{"formula": "Mg3SeS2", "sg": "Cc", "case": "holes", "xc": "r²SCAN with spin–orbit coupling", "300 K Seebeck coefficient when doped to 1e+18 carriers per cubic centimeter [μV K⁻¹]": 652, "300 K Seebeck coefficient when doped to 1e+19 carriers per cubic centimeter [μV K⁻¹]": 454, "300 K Seebeck coefficient when doped to 1e+20 carriers per cubic centimeter [μV K⁻¹]": 264, "300 K Seebeck coefficient when doped to 1e+21 carriers per cubic centimeter [μV K⁻¹]": 102}
{"formula": "Ti2Si", "sg": "I4/mcm", "xc": "DFT-LDA", "calculated band gap Eg [eV]": 0.00}
{"formula": "SnSb6Te10", "sg": "R-3m", "xc": "r²SCAN with spin–orbit coupling", "spin-splitting energy ΔE (VB) [meV]": 0.00, "k-linear spin-splitting coefficient of the valence band [eV Å]": 0.00, "spin splitting ΔCB [meV]": 0.00, "conduction band spin splitting parameter αc [eV Å]": 0.00}
{"formula": "LaY2Pt4", "sg": "Immm", "xc": "r2SCAN meta-GGA", "Vzz(La) [×10²¹ V/m²]": 7.02, "ηQ(La)": 0.11, "La NQCC (absolute value) [MHz]": 35.0, "highest zero-field quadrupole resonance frequency of the La nuclei [MHz]": 7.48, "Vzz(Y) [×10²¹ V/m²]": -2.69, "ηQ(Y)": 0.31}
{"formula": "TbFeO3 (terbium orthoferrite)", "sg": "R-3", "xc": "r²SCAN+U", "density [g cm⁻³]": 7.08, "ΔE vs. competing phases [meV/atom]": 157, "lab value": "TbFeO3 (orthorhombic perovskite, Pnma): density = 7.66 g/cm³"}
{"formula": "BaNdGaO4", "sg": "P212121", "case": "Mg substituting for Nd (Mg_Nd)", "xc": "r²SCAN with HSE06 band edges", "remark": "further charges may be stable", "number of unpaired spins in the +2 charge state (4f electrons not counted)": 1, "number of unpaired spins in the 0 charge state (4f electrons not counted)": 1, "number of unpaired spins in the -1 charge state (4f electrons not counted)": 0.00}
{"formula": "Ru4Ga3Sn", "sg": "P4/mmm", "xc": "r2SCAN meta-GGA", "unscreened intraband plasma energy [eV]": 6.63, "lowest unscreened intraband plasma energy over electric-field directions [eV]": 6.37, "energy of the lowest plasmon mode [eV]": 1.69, "transparency window width above the plasmon energy [eV]": 0.00, "percentage of solar radiation absorbed by an opaque slab [%]": 41, "VLT (10 nm film) [%]": 34}
{"formula": "Ta2VFe(110) slab", "sg": "Fm-3m", "case": "4.3 Å slab", "xc": "HSE06 hybrid DFT", "work function [eV]": 4.55}
{"formula": "Sr2CoGa3", "sg": "P63/mmc", "xc": "r2SCAN meta-GGA", "closest Co–Ga contact distance [Å]": 2.62, "closest Sr–Ga contact distance [Å]": 3.19}
{"formula": "Sr2Zn3In4Sn", "sg": "P-4m2", "xc": "r2SCAN meta-GGA", "closest Zn–In contact distance [Å]": 2.63, "closest In–Sn contact distance [Å]": 2.89, "closest Sr–Zn contact distance [Å]": 3.49}
{"formula": "HfZrCN", "sg": "R3m", "xc": "r2SCAN meta-GGA", "ε1 at 633 nm": -2.4, "dielectric loss factor ε″ at 633 nm wavelength": 3.6}
{"formula": "Ni6IrCu", "sg": "P4/mmm", "xc": "r2SCAN meta-GGA", "second-order elastic constant C11 [GPa]": 307, "second-order elastic constant C12 [GPa]": 173, "second-order elastic constant C13 [GPa]": 183, "second-order elastic constant C33 [GPa]": 297, "second-order elastic constant C44 [GPa]": 146, "second-order elastic constant C66 [GPa]": 137}